{"formula": "silver hafnium fluoride (Ag3HfF7)", "sg": "No. 8", "case": "substitutional O impurity at the F site (O_F), site 4b at 0.36 0.19 0.86", "xc": "r²SCAN with HSE06 band edges", "zero-phonon line for hole capture in charge state -1 [eV]": 1.79, "relaxation energy E_rel (hole capture, initial charge -1) [eV]": 0.90, "classical NMP hole-capture barrier (initial charge state -1) [eV]": 0.22, "photoluminescence peak energy for radiative recombination of a valence-band hole with the defect in charge state -1 [eV]": 0.89}
{"formula": "Ba2GeSb4S10", "sg": "P42/mbc", "case": "S vacancy, site 16i at 0.02 0.32 0.13", "xc": "r²SCAN+rVV10 with HSE06 band edges", "remark": "further charges may be stable", "ZPL position for electron capture by a center of charge +2 [eV]": 1.18, "reorganisation energy λ for electron capture by a centre of charge +2 [eV]": 0.66, "mean phonon energy Eph for capture of an electron by the +2 charge state [meV]": 21, "Huang–Rhys factor (lower bound) for electron capture in the +2 charge state": 31.0, "classical nonradiative multiphonon (NMP) barrier for electron capture in charge state +2 [eV]": 0.10, "PL band maximum ħω_max for radiative capture of a CBM electron in charge state +2 [eV]": 0.52}
{"formula": "Cu2SiSeS2", "sg": "No. 44", "case": "substitutional F impurity at the Se site (F_Se)", "xc": "r²SCAN with HSE06 band edges", "zero-phonon line for hole capture in charge state 0 [eV]": 0.89, "relaxation energy E_rel (hole capture, initial charge 0) [eV]": 0.17, "average phonon energy for hole capture in charge state 0 [meV]": 29, "Huang–Rhys factor (lower bound) for hole capture in the 0 charge state": 5.9, "classical NMP hole-capture barrier (initial charge state 0) [eV]": 0.77, "photoluminescence peak energy for radiative recombination of a valence-band hole with the defect in charge state 0 [eV]": 0.72}
{"formula": "silver copper indium sulfide (AgCuIn2S4)", "sg": "No. 121", "case": "substitutional N impurity at the S site (N_S)", "xc": "r²SCAN with HSE06 band edges", "remark": "further charges may be stable", "ZPL position for electron capture by a center of charge 0 [eV]": 0.57, "reorganisation energy λ for electron capture by a centre of charge 0 [eV]": 0.16, "mean phonon energy Eph for capture of an electron by the 0 charge state [meV]": 31, "Huang–Rhys factor (lower bound) for electron capture in the 0 charge state": 5.2, "classical nonradiative multiphonon (NMP) barrier for electron capture in charge state 0 [eV]": 0.25, "PL band maximum ħω_max for radiative capture of a CBM electron in charge state 0 [eV]": 0.41}